{"formula": "monoclinic NbSb2(20-1)/monoclinic HfZrO4(001) [ferroelectric hafnia (100)] stack", "xc": "r2SCAN+rVV10 with HSE06 band edges", "remark": "this method failed a lab check: a barrier's change between two metals on one substrate", "electron injection barrier [eV]": 1.85, "hole injection barrier [eV]": 3.87}
{"formula": "ferropseudobrookite (iron dititanate)", "xc": "r2SCAN+U", "dω_max/dP [cm-1/GPa]": 4.7, "mode Grüneisen parameter γ(ω_max)": 1.13, "minimum Grüneisen coefficient of vibrational modes with wavenumbers of at least 50 cm-1": -0.8, "bulk modulus B [GPa]": 184}
{"formula": "PdPt3Ge4", "sg": "Pm", "xc": "r²SCAN", "mean Bader effective charge QB of Pd [e]": -0.28, "mean Bader effective charge QB of Pt [e]": -0.66, "mean Bader effective charge QB of Ge [e]": 0.57}
{"formula": "Cu2AgZn8", "sg": "C2/m", "xc": "r²SCAN", "Im ε_inter at ħω = 0.5 eV": 43, "Im ε_inter at ħω = 0.75 eV": 28, "Im ε_inter at ħω = 1 eV": 19, "Im ε_inter at ħω = 1.25 eV": 32, "Im ε_inter at ħω = 1.5 eV": 30, "Im ε_inter at ħω = 2 eV": 20}